Calculated properties

spinel MgTi₂S₄ by r2SCAN + SOC => orbital moment μ_L of Ti for spins parallel to the a axis -0.014 μ_B
ScCoRhSn (F4̄3m) by r2SCAN + SOC => orbital moment μ_L of Co for spins parallel to the c axis 0.050 μ_B, orbital moment μ_L of Co for spins parallel to the a axis 0.052 μ_B, orbital moment μ_L of Rh for spins parallel to the a axis 0.004 μ_B
Sc₂CoIn (P4/mmm) by r2SCAN + SOC => orbital moment μ_L of Co for spins parallel to the c axis 0.046 μ_B, orbital moment μ_L of Sc for spins parallel to the a axis -0.003 μ_B, orbital moment μ_L of Co for spins parallel to the a axis 0.054 μ_B
In2CrTe4 (P-3m1) by r2SCAN + SOC => orbital moment μ_L of Cr for spins parallel to the c axis 0.032 μ_B, orbital moment μ_L of Cr for spins parallel to the a axis -0.005 μ_B
Fe₂NiB (I4̄) by r2SCAN + SOC => orbital moment μ_L of Ni for spins parallel to the c axis 0.035 μ_B, orbital moment μ_L of Ni for spins parallel to the a axis 0.036 μ_B
CsRbMnF₆ (F4̄3m) by r2SCAN + SOC => orbital moment μ_L of Mn for spins parallel to the a axis -0.017 μ_B
Sr₂GaRuO₆ (Fm3̄m) by r2SCAN + SOC => orbital moment μ_L of O for spins parallel to the c axis 0.003 μ_B, orbital moment μ_L of O for spins parallel to the a axis 0.003 μ_B
AgMnTe₄ (C2/m) by r2SCAN + SOC => Mn orbital magnetic moment (spin quantization axis along b) 0.039 μ_B
CuZnCr4Se8 (F-43m) by r2SCAN + SOC => orbital moment μ_L of Cu for spins parallel to the a axis 0.006 μ_B, orbital moment μ_L of Cr for spins parallel to the a axis -0.008 μ_B
ScTiAu₆ (Pmm2) by r2SCAN + SOC => Sc orbital magnetic moment (spin quantization axis along b) 0.002 μ_B, Ti orbital magnetic moment (spin quantization axis along b) 0.007 μ_B, orbital moment μ_L of Ti for spins parallel to the a axis 0.003 μ_B
Zr₆CrSn₂ (P6̄2m) by r2SCAN + SOC => Cr orbital magnetic moment (spin quantization axis along b) -0.034 μ_B, Cr orbital moment for magnetization along [210] -0.035 μ_B
Y₂FeIn (P4/mmm) by r2SCAN + SOC => orbital moment μ_L of Fe for spins parallel to the c axis 0.039 μ_B, orbital moment μ_L of In for spins parallel to the c axis -0.001 μ_B, orbital moment μ_L of Fe for spins parallel to the a axis 0.063 μ_B, orbital moment μ_L of In for spins parallel to the a axis -0.002 μ_B
MnHfSnO₆ (P4₂nm) by r2SCAN + SOC => orbital moment μ_L of Mn for spins parallel to the a axis -0.023 μ_B
Mg₂Mn₃O₈ (R3̄m) by r2SCAN + SOC => orbital moment μ_L of Mn for spins parallel to the a axis -0.014 μ_B
Sc4CoNi2Pt (R-3m) by r2SCAN + SOC => orbital moment μ_L of Co for spins parallel to the c axis 0.047 μ_B, orbital moment μ_L of Ni for spins parallel to the c axis 0.031 μ_B, orbital moment μ_L of Co for spins parallel to the a axis 0.047 μ_B, orbital moment μ_L of Ni for spins parallel to the a axis 0.031 μ_B
Co₅Si (C2/m) by r2SCAN + SOC => Si orbital magnetic moment (spin quantization axis along b) -0.003 μ_B
FePt₄ZnGa₂ (P4/mmm) by r2SCAN + SOC => orbital moment μ_L of Pt for spins parallel to the c axis 0.018 μ_B, orbital moment μ_L of Pt for spins parallel to the a axis 0.021 μ_B
Cu₂AlF₆ (Pnnm) by r2SCAN + SOC => orbital moment μ_L of Cu for spins parallel to the c axis 0.036 μ_B, orbital moment μ_L of Cu for spins parallel to the a axis 0.054 μ_B
Pd₉Pt₂Au (P4/mmm) by r2SCAN + SOC => orbital moment μ_L of Au for spins parallel to the c axis 0.029 μ_B, orbital moment μ_L of Au for spins parallel to the a axis 0.025 μ_B
V2Pd2Pt (Cmmm) by r2SCAN + SOC => orbital moment μ_L of V for spins parallel to the c axis 0.003 μ_B
Nb₆CoAl (Pm3̄) by r2SCAN + SOC => orbital moment μ_L of Co for spins parallel to the a axis 0.073 μ_B
Sc₁₂Co₆Cu (Im3̄) by r2SCAN + SOC => orbital moment μ_L of Sc for spins parallel to the a axis -0.003 μ_B, orbital moment μ_L of Co for spins parallel to the a axis 0.030 μ_B, orbital moment μ_L of Cu for spins parallel to the a axis -0.006 μ_B
TiPdCuAu (I4̄m2) by r2SCAN + SOC => orbital moment μ_L of Ti for spins parallel to the c axis -0.010 μ_B, orbital moment μ_L of Pd for spins parallel to the c axis 0.006 μ_B, orbital moment μ_L of Cu for spins parallel to the c axis 0.004 μ_B, orbital moment μ_L of Au for spins parallel to the c axis 0.005 μ_B, orbital moment μ_L of Ti for spins parallel to the a axis 0.003 μ_B, orbital moment μ_L of Pd for spins parallel to the a axis 0.005 μ_B
VMnCoGa (P-43m) by r2SCAN + SOC => orbital moment μ_L of V for spins parallel to the a axis -0.007 μ_B
SrMnNiP₂ (I4̄m2) by r2SCAN + SOC => orbital moment μ_L of Ni for spins parallel to the c axis 0.029 μ_B, orbital moment μ_L of P for spins parallel to the a axis 0.000 μ_B
HfMnPd₁₄ (P4/mmm) by r2SCAN + SOC => orbital moment μ_L of Hf for spins parallel to the c axis -0.002 μ_B, orbital moment μ_L of Hf for spins parallel to the a axis -0.002 μ_B
MgVP₂O₇ (C2) by r2SCAN + SOC => V orbital magnetic moment (spin quantization axis along b) -0.029 μ_B
MnCo₂Zn (P4/mmm) by r2SCAN + SOC => orbital moment μ_L of Co for spins parallel to the c axis 0.031 μ_B, orbital moment μ_L of Co for spins parallel to the a axis 0.041 μ_B
VRhPdAu (P4mm) by r2SCAN + SOC => orbital moment μ_L of V for spins parallel to the c axis 0.007 μ_B, orbital moment μ_L of Rh for spins parallel to the c axis 0.002 μ_B, orbital moment μ_L of Pd for spins parallel to the c axis -0.002 μ_B, orbital moment μ_L of V for spins parallel to the a axis -0.001 μ_B, orbital moment μ_L of Rh for spins parallel to the a axis 0.015 μ_B, orbital moment μ_L of Pd for spins parallel to the a axis -0.006 μ_B